Formula & Space group & System & Theory & Remark & Result \\
\hline
Sr$_{2}$WO$_{5}$ & C2/c & (11$\bar{2}$) facet, O-terminated, with 2 O, 2 O and 2 Sr beneath, from the bulk band edges & r²SCAN & - & surface ionization potential 6.09 eV \\
AcCl$_{3}$ & P6$_{3}$/m & oxygen substituting for chlorine & r2SCAN+rVV10 with HSE06 band edges & - & full width at half maximum of the emission band at 300 K for electron capture at charge 0 0.72 eV \\
hanawaltite (Hg$_{7}$O$_{3}$Cl$_{2}$) & - & - & r²SCAN & - & average electron effective mass 0.46 m_e \\
Ca3Zn4Sn2 & C2/m & - & r²SCAN & - & first-neighbor distance r(Zn–Zn) 2.49 angstrom; Zn–Sn nearest-neighbor distance 2.70 angstrom; Ca–Zn nearest-neighbor distance 3.13 angstrom \\
YZn$_{5}$ & P6/mmm & - & r²SCAN & - & ρλ along the worst axis 14.9 ×10⁻¹⁶ Ω m² \\
Ti$_{6}$Ru$_{5}$Rh & Immm & - & r²SCAN & - & Ti–Ru nearest-neighbor distance 2.64 angstrom; Ti–Rh nearest-neighbor distance 2.67 angstrom \\
Ba$_{3}$LaLuS$_{6}$ & R$\bar{3}$c & - & r2SCAN+rVV10 & - & electron mass m* in the basal (ab) plane 4.7 m_e; electron mass parallel to the c-axis 0.49 m_e \\
K$_{3}$LiPu$_{2}$O$_{6}$ & C2/m & - & r²SCAN & - & conduction-band effective mass along a 4.3 m_e \\
RuMo2S4 & P-1 & - & r²SCAN & - & distance to the convex hull 5 meV per atom; cohesive energy E$_{c}$ 5.03 eV per atom; density ρ 5.11 g cm⁻³ \\
Hf$_{3}$Ge & I$\bar{4}$ & - & r²SCAN & - & average QTAIM charge of Hf 0.68 e; average QTAIM charge of Ge -2.05 e \\
SrSc(PO$_{4}$)$_{2}$ & C2/m & - & HSE & - & maximum absolute local magnetic moment on O (atomic-sphere integration) 0.36 μ_B \\
Na$_{2}$NdDyS$_{4}$ & P2/m & - & r²SCAN & 4f levels left out & distance to the convex hull 6 meV per atom; density ρ 4.24 g cm⁻³ \\